DFT results

Calculations on AgCNTe (space group Cm, no. 8) with r²SCAN yield a conventional cell volume (Z = 2) of 235.9 Å³ and a volume per atom of 29.49 Å³.
Calculations on Al2GeSiO7 (space group Cm, no. 8) with rigid-ion Morse (force field) yield a unit cell volume (22 atoms) of 226.4 Å³.